Simulation summary

Task: estimate the r²SCAN result for CoTcO4 (I41md).
Answer: unit cell volume (Z = 4) 233.8 Å³

Task: estimate the GGA-PBEsol result for Ni6AlS2 (I4mm).
Answer: unit cell volume 216.3 Å³ and number of formula units Z 2

Q: What does r²SCAN give for Y2Mn5Co12 (R-3m)?
A: The unit cell volume (hexagonal axes, 57 atoms) is 768.9 Å³.

Q: What does rSCAN give for HfSnS4 (Pnc2)?
A: The unit cell volume is 264.6 Å³ and the number of formula units Z is 2.

Task: estimate the r2SCAN+rVV10 result for OsIBr3 (Cc).
Answer: unit cell volume 590.2 Å³, number of formula units Z 4 and volume per atom 29.51 Å³

Task: estimate the LAK result for ideal beta-cristobalite GeO2.
Answer: unit cell volume 501.5 Å³, number of atoms in the cell 24 and volume per atom 20.89 Å³

Task: estimate the SCAN result for HfTiSi2O8 (Imm2).
Answer: unit cell volume 229.5 Å³, number of formula units Z 2 and volume per atom 9.561 Å³

Task: estimate the vdW-DF3-opt2 result for BaCaMgTe3 (Cmcm).
Answer: unit cell volume (Z = 4) 809.9 Å³

Task: estimate the r²SCAN result for Sb3Te4 (P63/m).
Answer: unit cell volume (Z = 2) 493.6 Å³ and volume per atom 35.26 Å³

Task: estimate the PET-OMAD-S (machine-learned potential) result for ScAgTiSeS3 (C2/m).
Answer: unit cell volume 573.4 Å³, number of formula units Z 4 and volume per atom 20.48 Å³

Task: estimate the HSE result for RbNiPF6 (P3).
Answer: unit cell volume 165.5 Å³ and number of atoms in the cell 9

Task: estimate the Stillinger-Weber (force field) result for Cd2STe (P3m1).
Answer: unit cell volume 116.5 Å³ and number of formula units Z 1

Task: estimate the r²SCAN result for Ba6Pb2Bi (I4mm).
Answer: unit cell volume (Z = 2) 864.7 Å³

Q: What does r²SCAN give for ZnSiAs2 (P-4m2)?
A: The unit cell volume (4 atoms) is 85.68 Å³.

Task: estimate the SevenNet-l3i5 (machine-learned potential) result for B3 BeTe.
Answer: unit cell volume (Z = 4) 182.1 Å³ and volume per atom 22.76 Å³

Task: estimate the GGA-PBE result for V5B4S4 (Imm2).
Answer: unit cell volume 299.3 Å³, number of atoms in the cell 26 and volume per atom 11.51 Å³